Calculations on the rubidium neptunium nitride RbNpN2 (space group No. 12) with DFT-r2SCAN yield a magnetisation of 0.31 T. Calculations on CrAu14Zn (space group Amm2) with DFT-r2SCAN yield a magnetisation of 0.18 T and a spin polarisation at Fermi level of -19 %. Calculations on the magnesium chromium oxide Mg6CrO8 (space group No. 225) with r²SCAN+U yield a magnetisation of 0.16 T. With r²SCAN+U, we obtain for the strontium iron oxide SrFe12O19 (space group No. 194) a magnetisation of 0.67 T. In the lab, it shows a saturation magnetisation of 0.48 T (298 K). With DFT-r2SCAN, we obtain for the yttrium iron boride Y3Fe13B2 (space group No. 191) a magnetisation of 1.35 T and a spin polarisation at Fermi level of -29 %. Calculations on the thallium neptunium tin bromide TlNpSnBr6 (space group No. 163) with r²SCAN+U yield a magnetisation of 0.13 T. Calculations on Cr4GeTe8 (space group No. 216) with r²SCAN+rVV10 yield a magnetisation of 0.37 T and a spin polarisation at Fermi level of 49 %. Calculations on V6MoCr5 intermetallic (space group No. 65) with DFT-r2SCAN yield a magnetisation of 0.26 T and a spin polarisation at Fermi level of -38 %. With DFT-r2SCAN, we obtain for ZnCeAsO (space group No. 129) a magnetisation of 0.16 T and a spin polarisation at Fermi level of 90 %. Calculations on NpSe2O6 (space group No. 14) with r²SCAN+U yield a magnetisation of 0.26 T. With r²SCAN+rVV10, we obtain for the silver manganese telluride AgMn2Te4 (space group No. 227) a magnetisation of 0.43 T and a spin polarisation at Fermi level of 82 %. With DFT-r2SCAN, we obtain for FeEuOSe (space group No. 129) a magnetisation of 0.49 T and a spin polarisation at Fermi level of 100 %. With r²SCAN+U, we obtain for beta-TiNaP2O7 a magnetisation of 0.087 T. With DFT-r2SCAN, we obtain for Ba2CuIn3 intermetallic (space group No. 8) a magnetisation of 0.024 T and a spin polarisation at Fermi level of 3 %. With r²SCAN+rVV10, we obtain for the europium lead phosphide EuPb2P2 (space group No. 166) a magnetisation of 0.59 T and a spin polarisation at Fermi level of 70 %. With DFT-r2SCAN, we obtain for Sc6PdAl3 intermetallic (space group No. 11) a magnetisation of 0.078 T and a spin polarisation at Fermi level of 4 %. Calculations on HfNi5 intermetallic (space group No. 191) with DFT-r2SCAN yield a magnetisation of 0.25 T and a spin polarisation at Fermi level of -52 %. Calculations on the copper fluoride Cu5F8 (space group No. 12) with DFT-r2SCAN yield a magnetisation of 0.21 T and a spin polarisation at Fermi level of -100 %. Calculations on the rubidium uranium bromide RbUBr4 (space group No. 15) with r²SCAN+U yield a magnetisation of 0.16 T. Calculations on the manganese silicide Mn3Si5 (space group No. 118) with DFT-r2SCAN yield a magnetisation of 0.12 T and a spin polarisation at Fermi level of -100 %. With DFT-r2SCAN, we obtain for BaCa3Rh intermetallic (space group No. 194) a magnetisation of 0.041 T and a spin polarisation at Fermi level of 9 %. Calculations on VMoCr2 intermetallic (space group No. 216) with DFT-r2SCAN yield a magnetisation of 0.017 T and a spin polarisation at Fermi level of -13 %. Calculations on the silver fluoride Ag3F5 (space group No. 12) with DFT-r2SCAN yield a magnetisation of 0.098 T and a spin polarisation at Fermi level of -100 %. With r²SCAN+U, we obtain for Ra2PuSnO6 (space group Fm-3m) a magnetisation of 0.29 T.